Computed values

| Formula | Space group | Method | Remark | Result |
|---|---|---|---|---|
| InGaS2 | I4/mcm | HSE06 | - | volume of the conventional unit cell 378.2 Å³; number of atoms in the cell 16; volume per atom 23.64 Å³ |
| Al2 Mg1 Se4 | Pnma, orthorhombic | r2SCAN | - | cell volume V (28 atoms) 631.7 Å³; volume per atom 22.56 Å³ |
| HfNbOsB | Amm2 | r2SCAN | - | unit cell volume (16 atoms) 229.0 Å³ |
| Cu4TiGeSe6 | Cm | PBEsol | doubtful: it relaxed to a cell whose proportions differ from the given one's by over 8% | unit cell volume (24 atoms) 509.1 Å³ |
| sodium hexafluorozirconate (Na2ZrF6) | P-62m, hexagonal | r²SCAN+D3(BJ)-ATM | - | unit-cell volume (Z = 1) 99.67 Å³ |
| C13H9ClN2O4 | P-1, triclinic | r²SCAN+rVV10 | - | unit cell volume 568.4 Å³; number of formula units Z 2 |
| KLiMg3O4 | Cm | MACE-MPA-0+D3(BJ) (machine-learned potential) | - | cell volume V 220.5 Å³; number of formula units Z 2; volume per atom 12.25 Å³ |
| In1 Sb1 Se1 Te2 | C2/m, monoclinic | PET-MAD-S 1.6+D3(BJ) (machine-learned potential) | - | unit-cell volume 597.2 Å³; number of formula units Z 4 |